Computed values

Formula, Symmetry, System, Theory, Remark, Result
Zr2AgAu, P4mm, -, r2SCAN, -, formation energy -0.37 eV per atom
FeGeIrO6, P-31c, -, r²SCAN+U, -, shear modulus 93.0 GPa; Young's modulus 242 GPa; Poisson ratio 0.30; density 7.53 g/cm³; hydrostatic bulk modulus 193 GPa; universal anisotropy index 0.18
TiVSi₂As₂, P4mm, -, r2SCAN, "metallic, and in good metals electrons carry most of the heat", bulk over shear modulus 1.31; longitudinal sound speed 7.23 km/s; transverse sound speed 4.45 km/s; mean sound speed 4.91 km/s; Debye temperature 593 K; minimum lattice thermal conductivity 1.5 W/(m K)
ordered Ba₀.₅Sr₀.₅Bi₃, Cm, Hᵢ, r²SCAN+rVV10, -, change of the cell's net moment with one H atom added 0.00 μB
Ti2TaV3C4, P-3m1, at 8 GPa, r2SCAN, -, theoretical band gap 0.00 eV
LaPt, Cmcm, -, r2SCAN, -, highest phonon frequency 146 cm-1; mean phonon frequency 83 cm-1; Debye temperature of the mean phonon frequency 160 K; widest phonon gap 0 cm-1; zero point energy 15.5 meV/atom; isochoric specific heat at 298 K 0.147 J/(g K)
LaPdSb2, P4/nmm, -, r²SCAN+rVV10, -, permittivity at 633 nm (ε1) -0.88; permittivity at 633 nm (ε2) 9.8
La₄GePS₂, P2/m, -, r²SCAN+rVV10, -, states at the Fermi level per eV per atom of its element (La 5d) 0.38; states at the Fermi level per eV per atom of its element (La 4f) 0.058; states at the Fermi level per eV per atom of its element (Ge 4s) 0.001; states at the Fermi level per eV per atom of its element (Ge 4p) 0.16; states at the Fermi level per eV per atom of its element (P 3p) 0.053; states at the Fermi level per eV per atom of its element (S 3p) 0.044
Sr4Zr3O10, I4/mmm, -, r2SCAN, -, energy above hull 40 meV/atom; cohesive energy 6.58 eV/atom; density 5.19 g/cm³
Bi₂V₃(PO₄)₆, P1, -, r²SCAN+U shifted to the HSE06 gap, -, theoretical onset above band gap 0.01 eV; onset of direct absorption at 10 per μm 3.40 eV; direct absorption at 589 nm 6.7 per μm; efficiency of an ideal solar cell 0.5 μm thick by direct absorption 18.3 %
Sc3RhO6, R-3, -, r2SCAN, -, volume 11.6 Å³ per atom
Cs₂HfF₄I₂, I4/mmm, -, DD-RSH-CAM, -, theoretical smallest direct gap 7.573 eV
Zr₂Pt₄Al₃, Cmce, -, r2SCAN, -, permittivity at 633 nm (ε1) -0.55; permittivity at 633 nm (ε2) 20
NbIrB₃, Cmcm, -, r2SCAN, -, elastic constant (C11) 519 GPa; elastic constant (C12) 196 GPa; elastic constant (C13) 212 GPa; elastic constant (C22) 629 GPa; elastic constant (C23) 202 GPa; elastic constant (C33) 496 GPa
NiGe (nickel monogermanide), C2/m, "Ge 3d core-level photoemission, reference: germanium, in space group 227", r2SCAN, -, binding energy from the Fermi level 29.20 eV; binding energy shift -0.16 eV; initial state part of the shift 0.23 eV; screening part of the shift -0.40 eV
BaCu₂SiTe₄, I222, -, r²SCAN+SOC, "The undoped crystal's own electrons and holes change the coefficient by 10 μV/K or more up to 10¹⁹ per cm³ at 300 K, up to 10¹⁹ at 600 K and up to 10²⁰ at 900 K, and the second set's often at heavier doping and lower temperature too. Those values, of which some even have their sign reversed, hang on the gap, and on giving electrons and holes the same relaxation time. r2SCAN usually makes a gap too narrow. HSE06 gives these bands a gap of 0.59 eV", "undoped Seebeck coefficient (a, 300 K) -183 μV/K; undoped Seebeck coefficient (a, 600 K) -132 μV/K; undoped Seebeck coefficient (a, 900 K) -112 μV/K; undoped Seebeck coefficient (b, 300 K) 96 μV/K; undoped Seebeck coefficient (b, 600 K) 72 μV/K; undoped Seebeck coefficient (b, 900 K) 56 μV/K"
Hf2MoRu, P4/mmm, -, r2SCAN, -, resistivity times mean free path along worst axis 9.26 ×10⁻¹⁶ Ω m²
Ba6Sb3As, P21/c, -, r²SCAN+rVV10, -, distance to the next valence band 0.00 eV
Pm-3m NiAl(110) on Fm-3m PbS(100), -, -, r²SCAN+rVV10, this method failed a lab check: work of separation, work of separation 1.13 J/m²
Ag₆SeCl₁₂, R3̄, -, r²SCAN+rVV10, -, plasma frequency 0.64 eV; rms Fermi velocity 1.13 ×10⁵ m/s; resistivity times mean free path 151 ×10⁻¹⁶ Ω m²; lowest plasma frequency 0.16 eV; highest plasma frequency 0.78 eV; resistivity times mean free path along best axis 105 ×10⁻¹⁶ Ω m²
Cs₂AcUS₄, P2/m, -, r²SCAN+rVV10, -, mean Bader basin volume (Cs) 37.9 Å³; mean Bader basin volume (Ac) 25.1 Å³; mean Bader basin volume (U) 22.5 Å³; mean Bader basin volume (S) 34.3 Å³
Ag₃Zn₃In (0001), P6₃/m, t_film = 4.6 Å, r2SCAN, -, work function 4.29 eV
Ti₃O, P3̄1c, isolated Rh solute atom, r2SCAN, it replaces Ti, heat of solution at saturation 2.11 eV; change of volume 0.9 Å³ per solute atom
melt-quenched amorphous Zr₃₄.₁Sc₅.₁O₃₁N₂₉.₈, -, -, r²SCAN+rVV10, a learned potential made the glass, density 5.29 g/cm³